DFT results

Pb₅(PO₄)₃Cl (P6₃/m, no. 176)
functional: r²SCAN+D3
remark: of the electrons alone, at long wavelengths
refractive index: 2.03
linear birefringence: 0.00154
measured: refractive index 2.058 (pyromorphite, at 589 nm), size of the birefringence 0.011 (pyromorphite, at 589 nm)

Sr₃(AsO₄)₂ (P2₁/c, no. 14)
functional: DFT (r2SCAN)
effective mass of electrons: 0.49 m0

NaLaZr₂N₄ (R3̄m, no. 166)
functional: hybrid DFT (HSE06)
magnetic moment: 0.0 μB/atom

non-crystalline hafnium strontium oxide (Sr/(Hf+Sr) = 0.46)
functional: r²SCAN+rVV10
remark: a learned potential made the glass
density: 6.86 g/cm^3

HfTiMnCo (P4mm, no. 99)
functional: HSE03
atomic volume: 14 Å^3/atom

AgHI₂ (Pccm, no. 49)
functional: hybrid DFT (HSE06)
calculated monolayer band gap: 4.14 eV

Ba₂ZnBi₃ (Pmm2, no. 25)
functional: r²SCAN+rVV10
electronic DOS at the Fermi energy: 0.54 per eV per atom

Ag₂GaCrF₈ (Cmmm, no. 65)
functional: r²SCAN+U
Ag-site V_zz: -6.18 ×10²¹ V/m²
EFG asymmetry (Ag): 0.10
Ga-site V_zz: -9.22 ×10²¹ V/m²
EFG asymmetry (Ga): 0.64
magnitude of C_Q(Ga): 38.1 MHz
maximum gallium nuclear quadrupole resonance (NQR) frequency: 20.3 MHz

Fe₂CuGe₂ (Pmma, no. 51)
functional: DFT (r2SCAN)
average QTAIM atomic volume of Fe: 11.2 Å3
average QTAIM atomic volume of Cu: 12.1 Å3
average QTAIM atomic volume of Ge: 16.6 Å3

Mo3Ir (Pm-3n), (100) surface, ending in Mo2Ir over Mo
functional: DFT (r2SCAN)
work function Φ: 4.9 eV

Ir3SnPb2 (R32)
functional: AM05
calculated energy band gap: 0.0 eV

TbMnSi (Pnma)
functional: DFT (r2SCAN)
remark: metallic, and in good metals electrons carry most of the heat
ratio of bulk to shear moduli (K/G): 1.48
v_l: 4.80 km/s
transverse sound velocity: 2.86 km/s
average sound velocity: 3.17 km/s
T_D: 352 K
amorphous limit of the lattice thermal conductivity: 0.82 W/(m·K)

SiSSe (P2₁/c, no. 14), freestanding sheet, 1 layer
functional: rVV10
energy of cleavage: 0.3 J m-2

RbInO2 (R-3m)
functional: MACE-MPA-0 (machine-learned potential)
C44: 30.32 GPa
Poisson's ratio (Voigt–Reuss–Hill average): 0.277
longitudinal wave velocity of the polycrystalline aggregate: 4.648 km/s
transverse acoustic velocity v_T in polycrystalline form: 2.579 km/s
Debye temperature Θ_D from the average sound velocity: 337.8 K

quartz-type BAsO4 (P3121), F on O's site, site 6c at 0.08 0.69 0.78
functional: r²SCAN with HSE06 band edges
emission FWHM at 300 K for hole capture in charge state -1: 0.82 eV

Zr2Pt2InSb (I-42d)
functional: DFT (r2SCAN)
peak electromechanical coupling k² of the shear thickness mode: 0.0 %
max. e31,f (clamped film): 0.05 C/m²
maximum thin-film energy harvesting figure of merit: 0.01 GPa

Sr2MgRh4Sn3 (P-4m2)
functional: DFT (r2SCAN)
spectral width of the hyperbolic regime: 0.00 eV
mean ε2 over 800–2500 nm (interband only, no Drude term): 37

CuBeGaSe₃ (Cm, no. 8), selenium vacancy (VSe), site 2a at 0.49 0 0.73
functional: r²SCAN with HSE06 band edges
E_ZPL (hole capture, initial charge -1): 1.23 eV
lattice relaxation energy for hole capture by the -1 charge state: 0.35 eV
mean phonon energy of the q → q + 1 hole-capture transition with q = -1: 24 meV
emission peak energy for radiative hole capture in charge state -1: 0.88 eV
emission FWHM at 300 K for hole capture in charge state -1: 0.33 eV

HfGeS₃ (Pnma, no. 62)
functional: r²SCAN+rVV10
shortest Ge–S bond length: 2.43 Å
shortest Hf–S bond length: 2.51 Å

Cu₂InGaS₄ (I4̄2m, no. 121)
functional: r²SCANh
ε_s: 10

AlCrRhO₆ (P4₂nm, no. 102)
functional: DFT (r2SCAN)
magnitude of C_Q(Cr): 22.0 MHz
maximum chromium nuclear quadrupole resonance (NQR) frequency: 12.3 MHz
Rh-site V_zz: 11.8 ×10²¹ V/m²
EFG asymmetry (Rh): 0.14

BaMg₄Zn₂ (Cmmm, no. 65)
functional: DFT (r2SCAN)
ħω_p (intraband, unscreened): 5.58 eV
lowest bare plasma energy over all polarisations: 5.00 eV
energy of the lowest plasmon mode: 10.35 eV
−ε_1/ε_2 at 633 nm: 1.2
total solar absorptance of an opaque surface: 25 %
daylight transmission at 10 nm thickness: 31 %

NbSbP₂O₁₀ (P4mm, no. 99)
functional: DFT (r2SCAN)
ε_s: 11

Ba₂HgSe₂F₂ (P4̄m2, no. 115)
functional: SevenNet-0+D3(BJ) (machine-learned potential)
bulk modulus B: 44 GPa

Bi₃Te₂S (P3̄m1, no. 164), conduction-band electrons
functional: HSE06 with spin–orbit coupling
Seebeck coefficient S at T = 900 K and doping concentration 1e+20 cm⁻³: -28 μV K⁻¹
Seebeck coefficient S at T = 900 K and doping concentration 1e+21 cm⁻³: -67 μV K⁻¹

ThMgCd4 (P6/mmm)
functional: DFT (r2SCAN)
intrinsic resistivity at 300 K: 23 μΩ·cm

YZr2 (Cmcm)
functional: DFT (r2SCAN)
ε″ (interband, 3 eV): 15
ε″ (interband, 5 eV): 5.4

CdZnTe₂ (Cm, no. 8), conduction-band electrons
functional: r²SCAN with spin–orbit coupling
maximum PF/τ at 600 K with a Seebeck coefficient of at least 100 μV/K in magnitude: 3.5 ×10¹⁰ W/(m K² s)
maximum PF/τ at 900 K with a Seebeck coefficient of at least 100 μV/K in magnitude: 7.0 ×10¹⁰ W/(m K² s)

Li2CuSn2 (I41/amd), (001) surface, 9.6 Å film
functional: hybrid DFT (HSE06)
work function Φ: 3.9 eV

CdGa2O4 (Imma)
functional: GFN1-xTB (tight binding)
Debye temperature Θ_D from the average sound velocity: 345.6 K

Ba2SrWO6 (C2/m), Mn on W's site
functional: r²SCAN with HSE06 band edges
luminescence band width at 300 K for capture of an electron by the defect with charge -1: 0.52 eV

SrP (Fm-3m)
functional: MS-PBEl
remark: doubtful: it includes the strain energy of another functional's geometry
ΔH_f: -0.6 eV/atom